First-principles data

| crystal | space group | method | result |
|---|---|---|---|
| Ti<sub>3</sub>MoC<sub>3</sub> | #63 | r2SCAN | unit cell volume (Z = 4) 315.0 Å³; volume per atom 11.25 Å³ |
| titanium monosulphide | #194 | r2SCAN+SOC | unit cell volume 59.31 Å³; number of atoms in the cell 4 |